HfZn2–Si (111) interface
functional: r2SCAN with HSE06 band edges
remark: this method failed its lab check
electron Schottky barrier: 0.44 eV
hole Schottky barrier: 0.68 eV